[r2SCAN+rVV10] monoclinic EuGeBr4 (C2): Js = 0.41 T
[r2SCAN+U] double perovskite TaCrCa2O6, evaluated at temperature T = 600 K: frequency at 50% cumulative lattice thermal conductivity = 73 cm⁻¹, frequency at 90% cumulative lattice thermal conductivity = 246 cm⁻¹
[HSE06] AgCuZnSiTe4 (I-4), Mg on Cu's site (remark: further charges may be stable): transition level ε(1+/0) measured from the VBM = 0.97 eV, transition level ε(1+/0) measured down from the CBM = 0.01 eV
[r2SCAN with spin–orbit coupling] trigonal barium bismuth oxide BaBi2O6 (P-31m), electron carriers: 600 K Seebeck coefficient when doped to 1e+18 carriers per cubic centimeter = -493 μV K⁻¹, 600 K Seebeck coefficient when doped to 1e+19 carriers per cubic centimeter = -298 μV K⁻¹, 600 K Seebeck coefficient when doped to 1e+20 carriers per cubic centimeter = -126 μV K⁻¹
[r2SCAN+rVV10] tetragonal silver magnesium indium telluride AgMg2InTe4 (I-4): V/N = 33.4 Å³ per atom
[r2SCAN+rVV10] monoclinic cesium gold thorium selenide Cs2Au2ThSe4 (C2/m): V/N = 30.5 Å³ per atom
[B3LYP] monoclinic ZnC2N2S2 (C2/c): calculated direct band gap = 3.856 eV
[r²SCAN] orthorhombic cesium copper silver iodide Cs3CuAgI (Pmma), 2:2 superlattice: crystallographic density Dx = 4.287 g/cm³, mean distance to the closest neighbouring atom = 3.570 Å, a = 6.476 Å, cell length b = 12.93 Å, c-axis lattice parameter = 12.90 Å, average Cu nearest-neighbor distance = 2.484 Å